Calculated properties

Os(0001) on WSi2(101) (molybdenum disilicide structure); r2SCAN+rVV10 (remark: this method failed its lab check); work of separation (WoS): 4.71 J/m2; adhesion energy Wad (capped at twice the metal's surface energy): 4.71 J/m2; Young–Dupré contact angle: 73 °